DFT results

With r2SCAN+U, we obtain for Bi$_2$MnTiO$_6$ (bismuth manganese titanium oxide) (space group R3) a sizes of spin moments (with spin-orbit coupling, Mn) of 4.13 μB.
With r²SCAN, we obtain for YbPt$_4$Hg intermetallic (space group F$\bar{4}$3m) a sizes of spin moments (with spin-orbit coupling, Yb) of 0.24 μB and a net spin moment (with spin-orbit coupling) of 0.28 μB per formula unit.
With r²SCAN, we obtain for Tl$_3$MnSc$_3$S$_8$ (thallium manganese scandium sulfide) (space group R$\bar{3}$m) a sizes of spin moments (with spin-orbit coupling, Mn) of 3.11 μB.
Calculations on UCo$_2$Ge$_2$ (uranium cobalt germanide) (space group I4/mmm) with r²SCAN yield a sizes of spin moments (with spin-orbit coupling, U) of 2.09 μB, a sizes of spin moments (with spin-orbit coupling, Co) of 1.24 μB and a net spin moment (with spin-orbit coupling) of 0.01 μB per formula unit.
With r²SCAN, we obtain for Tl$_2$NiNp$_3$O$_{12}$ (thallium nickel neptunium oxide) (space group C2/m) a sizes of spin moments (with spin-orbit coupling, Ni) of 1.59 μB and a net spin moment (with spin-orbit coupling) of 2.95 μB per formula unit.
With r²SCAN, we obtain for Ti$_6$VSb (titanium vanadium antimonide) (space group Amm2) a sizes of spin moments (with spin-orbit coupling, V) of 2.05 μB.
With r2SCAN+U, we obtain for Na2CoAuO4 (space group Amm2) a sizes of spin moments (with spin-orbit coupling, Co) of 1.69 μB.
Calculations on Cs$_3$NpF$_6$ (cesium neptunium fluoride) (space group C2/m) with r2SCAN+U yield a sizes of spin moments (with spin-orbit coupling, Np) of 3.32 μB and a net spin moment (with spin-orbit coupling) of 3.88 μB per formula unit.
With r2SCAN+rVV10, we obtain for NaPb$_2$NpTe$_4$ (sodium lead neptunium telluride) (space group P2/m) a sizes of spin moments (with spin-orbit coupling, Np) of 3.71 μB.
Calculations on MnIr3 (space group Pmmm) with r²SCAN yield a sizes of spin moments (with spin-orbit coupling, Mn) of 3.47 μB.
With r²SCAN, we obtain for TaNb2Mn9 (space group R-3m) a sizes of spin moments (with spin-orbit coupling, Nb) of 0.20 μB.
With r²SCAN, we obtain for SrPu2O8 (space group C2/m) a sizes of spin moments (with spin-orbit coupling, Pu) of 0.88 μB.
With r2SCAN+rVV10, we obtain for K4NpS5 (space group I4/m) a sizes of spin moments (with spin-orbit coupling, Np) of 1.52 μB.
With r²SCAN, we obtain for MnRhIr4 (space group C2/m) a sizes of spin moments (with spin-orbit coupling, Mn) of 3.51 μB.
With r2SCAN+rVV10, we obtain for Cs2KCmCl6 (space group Fm-3m) a sizes of spin moments (with spin-orbit coupling, Cm) of 6.48 μB and a net spin moment (with spin-orbit coupling) of 6.83 μB per formula unit.
Calculations on Rb$_3$MnSc$_3$Te$_8$ (rubidium manganese scandium telluride) (space group R$\bar{3}$m) with r2SCAN+rVV10 yield a sizes of spin moments (with spin-orbit coupling, Mn) of 3.99 μB and a net spin moment (with spin-orbit coupling) of 3.50 μB per formula unit.
With r²SCAN, we obtain for CeAu4Si2 (space group Cmmm) a sizes of spin moments (with spin-orbit coupling, Ce) of 0.96 μB and a net spin moment (with spin-orbit coupling) of 1.01 μB per formula unit.
With r2SCAN+rVV10, we obtain for RbNaTaCl$_6$ (rubidium sodium tantalum chloride) (space group P$\bar{3}$1c) a sizes of spin moments (with spin-orbit coupling, Ta) of 0.54 μB and a net spin moment (with spin-orbit coupling) of 0.98 μB per formula unit.
With r2SCAN+U+rVV10, we obtain for Rb$_3$HgMn$_2$Br$_9$ (rubidium mercury manganese bromide) (space group P$\bar{3}$m1) a sizes of spin moments (with spin-orbit coupling, Mn) of 4.50 μB.
With r2SCAN+U+rVV10, we obtain for MnNpBr5 (space group C2/c) a sizes of spin moments (with spin-orbit coupling, Mn) of 4.44 μB, a sizes of spin moments (with spin-orbit coupling, Np) of 3.65 μB and a net spin moment (with spin-orbit coupling) of 8.88 μB per formula unit.
Calculations on Ba$_2$PaPuO$_6$ (barium protactinium plutonium oxide) (space group P2$_1$/c) with r²SCAN yield a sizes of spin moments (with spin-orbit coupling, Pu) of 4.18 μB and a net spin moment (with spin-orbit coupling) of 4.85 μB per formula unit.
Calculations on Mn$_3$SnC (manganese tin carbide) (space group Pm$\bar{3}$m) with r²SCAN yield a sizes of spin moments (with spin-orbit coupling, Mn) of 3.05 μB.
With r²SCAN, we obtain for ZrTi$_4$Ir intermetallic (space group C2/m) a sizes of spin moments (with spin-orbit coupling, Ti) of 0.27 μB.
Calculations on Hf$_2$MnCo$_6$ intermetallic (space group Fmmm) with r²SCAN yield a sizes of spin moments (with spin-orbit coupling, Hf) of 0.31 μB, a sizes of spin moments (with spin-orbit coupling, Mn) of 2.92 μB and a net spin moment (with spin-orbit coupling) of 11.22 μB per formula unit.
Calculations on AcPuO$_5$ (actinium plutonium oxide) (space group Immm) with r²SCAN yield a sizes of spin moments (with spin-orbit coupling, Pu) of 1.00 μB.
Calculations on K$_2$MnU$_2$Te$_6$ (potassium manganese uranium telluride) (space group C2/m) with r2SCAN+rVV10 yield a sizes of spin moments (with spin-orbit coupling, Mn) of 4.47 μB, a sizes of spin moments (with spin-orbit coupling, U) of 2.11 μB and a net spin moment (with spin-orbit coupling) of 8.82 μB per formula unit.
With r²SCAN, we obtain for NpBe$_{13}$ intermetallic (space group Fm$\bar{3}$c) a sizes of spin moments (with spin-orbit coupling, Np) of 3.35 μB.
With r2SCAN+U, we obtain for Ra2UF8 (space group C2/m) a sizes of spin moments (with spin-orbit coupling, U) of 1.59 μB and a net spin moment (with spin-orbit coupling) of 1.92 μB per formula unit.
With r2SCAN+rVV10, we obtain for CaLaTe2 (space group P63/mmc) a sizes of spin moments (with spin-orbit coupling, La) of 0.31 μB.
Calculations on MnFePt$_6$ intermetallic (space group P4/mmm) with r²SCAN yield a sizes of spin moments (with spin-orbit coupling, Mn) of 4.09 μB, a sizes of spin moments (with spin-orbit coupling, Fe) of 3.56 μB, a sizes of spin moments (with spin-orbit coupling, Pt) of 0.34 μB and a net spin moment (with spin-orbit coupling) of 9.45 μB per formula unit.